We ran r2SCAN meta-GGA on matlockite-type terbium oxychloride and found that its unit cell volume (6 atoms) is 101.9 Å³ and its volume per atom is 16.98 Å³.
When NaCuTe in P-43m is calculated with r2SCAN meta-GGA, the unit cell volume (Z = 4) is 325.7 Å³.
We ran DFT (PBEsol) on Ta3Ir in Pm-3n and found that its unit cell volume (Z = 2) is 133.8 Å³.
We ran r2SCAN+rVV10 on CaHfBi2 in R-3m and found that its unit-cell volume (hexagonal axes) is 351.4 Å³, its number of atoms in the cell is 12 and its volume per atom is 29.28 Å³.
We ran DFT (PBEsol) on Mg3ZnS4 in C2/m and found that its unit cell volume is 271.8 Å³ and its number of atoms in the cell is 16.
When orthorhombic AlPt$_{2}$In in Pmm2, no. 25 is calculated with r2SCAN meta-GGA, the unit cell volume (4 atoms) is 73.72 Å³.
When rhombohedral Ta$_{2}$VMoO$_{6}$ in R3, no. 146 is calculated with DFT (PBEsol), the unit cell volume (hexagonal axes, Z = 3) is 321.7 Å³.
We ran PET-OMAD-S (machine-learned potential) on tetragonal Sr$_{2}$Pt$_{3}$LiAs$_{4}$ in P$\bar{4}$m2, no. 115 and found that its unit cell volume (10 atoms) is 195.8 Å³.
We ran r2SCAN+rVV10 on orthorhombic BaSr$_{2}$PbSe$_{4}$ in Pmmm, no. 47 and found that its volume of the conventional unit cell (Z = 1) is 252.2 Å³.
We ran r2SCAN meta-GGA on rhombohedral HgHfF$_{6}$ in R$\bar{3}$, no. 148 and found that its cell volume V (hexagonal axes) is 388.6 Å³ and its number of atoms in the cell is 24.
When rhombohedral BeCd$_{3}$S$_{2}$Te$_{2}$ in R3m, no. 160 is calculated with r2SCAN meta-GGA, the cell volume V (hexagonal axes, Z = 3) is 647.2 Å³ and the volume per atom is 26.97 Å³.
When Hf2BN in Cmcm is calculated with r2SCAN meta-GGA, the conventional cell volume (16 atoms) is 196.3 Å³.
When dolerophanite (copper oxysulfate) is calculated with DFT (PBEsol), the unit cell volume is 381.1 Å³, the number of formula units Z is 4 and the volume per atom is 11.91 Å³.
We ran r2SCAN+D4 on triclinic Si$_{3}$H$_{3}$OBr$_{7}$·H$_{2}$O in P1, no. 1 and found that its unit cell volume (Z = 1) is 420.8 Å³.
We ran DFT (PBE) on hexagonal YCo$_{2}$Si in P6$_{3}$/mmc, no. 194 and found that its unit-cell volume (Z = 6) is 346.8 Å³.
When α-gallium(III) oxide in R$\bar{3}$c, no. 167 is calculated with PET-OMAD-S (machine-learned potential), the volume of the unit cell (hexagonal axes) is 291.7 Å³ and the number of formula units Z is 6.